First-principles data

Within HSE06+SOC, holes in Li3Ba2NbN4 in C2/c, No. 15 is found to have a peak thermoelectric power factor per relaxation time at 300 K of 21 ×10¹⁰ W/(m K² s). Electrons in Th2O(PO4)2 in Cmce, No. 64 was studied in r2SCAN+SOC (remark: The electrons are so heavy that they may hop rather than move in bands, which the calculation assumes), where its peak thermoelectric power factor per relaxation time at 300 K equals 6.5 ×10¹⁰ W/(m K² s), its peak thermoelectric power factor per relaxation time at 600 K equals 8.0 ×10¹⁰ W/(m K² s) and its peak thermoelectric power factor per relaxation time at 900 K equals 7.2 ×10¹⁰ W/(m K² s).